Calculated properties

GGA-PBEsol gives the Ga₂Y₆N (111) surface (Fm-3m) a γ_surf of 1.14 J/m².